Computed values

HSE06 hybrid DFT predicts that a Pm-on-Ca substitution (Pm_Ca) in dolomite CaMg(CO₃)₂ [R-3] (remark: 4f levels left out) has a transition level above valence band (+1/0) of 5.51 eV, a transition level below conduction band (+1/0) of 1.71 eV, a transition level above valence band (0/-1) of 5.75 eV, a transition level below conduction band (0/-1) of 1.46 eV, a transition level above valence band (-1/-2) of 6.80 eV and a transition level below conduction band (-1/-2) of 0.41 eV.